According to mBEEF, Nb-site Fe (Fe_Nb) in tetragonal niobium oxide Nb4O5 in P4_2/nmc, no. 137 (1/16 substitution) has a near-E_F spin polarization of -0.75 %, a net spin magnetization integrated over the cell of 1.178 μ_B and a highest spin magnetic moment among all atomic sites of 3.272 μ_B.

At the rev-vdW-DF2 level, trigonal VZr3S3Se5 in P3m1, no. 156 shows a near-E_F spin polarization of 4.13 % and a highest spin magnetic moment among all atomic sites of 1.203 μ_B.

According to HSE, a neutral Ti self-interstitial (Ti_i) in cubic magnesium titanium hydride Mg7TiH16 in Fm-3m, no. 225 (24 atoms per supercell) (remark: doubtful) has a near-E_F spin polarization of -58.60 %.

According to r²SCAN, Cr-site Mn (Mn_Cr) in tetragonal hafnium chromium nitride HfCrN in P4/nmm, no. 129 (1/8 substitution) (remark: doubtful) has a near-E_F spin polarization of 6.88 % and a highest spin magnetic moment among all atomic sites of 2.999 μ_B.